DFT results

formula	space group	experiment	functional	formation energy per atom [eV per atom]
LaOs2Ge2	I4/mmm	-	r2SCAN+rVV10	-0.47
Ni2AsTe2	P63mc	-	r2SCAN	-0.21
Ti2CBr2	P-3m1	-	r2SCAN+rVV10	-1.28
PSI2Br	Pnma	-	r2SCAN+D4	-0.18
ZnC2PH6Cl	Cmc21	-	r2SCAN+rVV10	-0.37
G-phase Co16Ta6Si7	-	-	r2SCAN	-0.48
PtCuAl2	P2/m	-	PBEsol	-0.49
SrMgP2Se6	P21	-	r2SCAN+rVV10	-0.87
FeRb2Br4	P-1	-	r2SCAN+U	-1.52
ReP2	P63/mmc	-	PBEsol	0.16
Ti2YN	P63/mmc	-	PET-OMat-S (machine-learned potential)	-0.78
A15 V3Sn	Pm-3n	formation enthalpy -66.9 kJ/mol (cubic, 298 K)	PET-MAD-S 1.6 (machine-learned potential)	-0.10
KLaO2	R-3m	-	r2SCAN	-2.87
Rb2PdH2	Fdd2	-	r2SCAN	-0.26
Cu2CaNaP2	P-3m1	-	r2SCAN	-0.69
Tl2MnCrCl6	I4/mmm	-	r2SCAN+rVV10	-1.43
WC-type zirconium monotelluride	-	-	r2SCAN	-1.04
BeNaAs	P4/nmm	-	PBE	-0.39
cubic perovskite calcium titanium oxide	-	CaTiO3 (perovskite, Pnma): formation enthalpy -1658.5 kJ/mol (298 K)	r2SCANh	-3.41
P3N3Br6	R3m	-	r2SCAN+D4	-0.38
TiNa2Se3	C2/m	-	HSE06+D3	-1.33
WFe2O6	Fdd2	-	r2SCAN+U	-1.77
ZnBeS2	Pna21	-	r2SCAN+rVV10	-1.09
ordered Ta0.5Nb0.5	Pm-3m	-	PET-OMat-S (machine-learned potential)	0.00
ZrTiSi	R3m	-	PBEsol	-0.29
TiFe6Al6	P6/mmm	-	r2SCAN	-0.28
Sn3BrCl5	Amm2	-	r2SCAN+rVV10	-1.14
VBi2AgO6	Cc	-	r2SCAN	-1.59
YAu8	I4/mmm	-	r2SCAN	-0.29
ZnK4PF3	P63/mmc	-	r2SCAN+rVV10	-2.15
H2B2P2O7	C2/c	-	r2SCAN	-1.99
HgAg2SiPo4	I-4	-	r2SCAN+rVV10	0.09